Computed values

## B₈P₆SbAs in Amm2
RPA@r2SCAN results
mixing energy relative to B₄P₃As and B₄P₃Sb in the I4̄2m structure: 6.065 meV atom⁻¹